Computed values

We ran r²SCAN with HSE06 band edges on a Zr atom occupying a Sc lattice site in GeO₆SbSc (P4₂nm) (remark: further charges may be stable) and found that its number of unpaired electrons (q = +1) is 0.00 and its number of unpaired electrons (q = 0) is 1.

We ran r²SCAN+rVV10 on C₆H₁₁N₃ (C2/c) and found that its hole effective mass at 5° from [101] is 7.4 m_e, its effective mass of holes in the b direction is 14 m_e and its m_h* (23° from c) is 19 m_e.

We ran r²SCAN on Ca3Sc2TaN6 (C2/m) and found that its shortest Ta–N distance is 2.14 Å, its shortest Sc–N distance is 2.25 Å and its shortest Ca–N distance is 2.42 Å.

When a free-standing 2D crystal of ClCoF (P2₁/m) (2-layer) is calculated with PBEsol+SOC, the largest atomic spin magnetic moment is 2.575 Bohr magnetons and the largest absolute orbital contribution to an atom's magnetic moment is 0.226 Bohr magnetons.

We ran r²SCAN+rVV10 on SiSe₂(010) [Ibam]/CrN(100) [Fm3̄m] and found that its work per unit area to separate the interface into two free surfaces is 0.496 J/m^2, its minimum atom–atom distance between film and substrate is 2.71 Å and its interface dipole potential is -0.114 eV.

We ran r²SCAN on MoO₆Zn₃ (R3) and found that its bulk modulus B_0 is 97 GPa.

When La3Cu2Zn (Cmmm) is calculated with r²SCAN, the reflectance trough wavelength is 670 nm and the reflectivity at the bottom of the spectral dip is 54 %.

We ran r²SCAN with HSE06 band edges on a Sr antisite on the Ag site in AgPSr (P6₃/mmc) (under the most favorable growth conditions for the defect) and found that its defect formation energy with E_F halfway between the VBM and CBM is 2.00 eV.

We ran r²SCAN on Dy3(SeO3)4F (P63mc) (at 300 K) and found that its volumetric heat capacity at constant volume is 2.04 MJ/(m³ K) and its size of cubic forces relative to harmonic forces in per cent for classical thermal motion is 15.

We ran GGA-PBEsol on AgCdCuGeSe₂Te₂ (P1) (+2% strain along [010], no Poisson relaxation) and found that its strain energy is 2.156 meV/atom and its uniaxial normal stress (compression negative) is 1.361 GPa.

When B₁₄Li₂Sr (P4/mbm) is calculated with r²SCAN, the calculated E_gap is 0.0 eV.

We ran r²SCAN on GaInMgSn (F4̄3m) and found that its Drude plasma energy ħΩ_p is 7.08 eV, its v_F,rms is 12.2 ×10⁵ m/s and its product of resistivity and mean free path is 12.6 ×10⁻¹⁶ Ω m².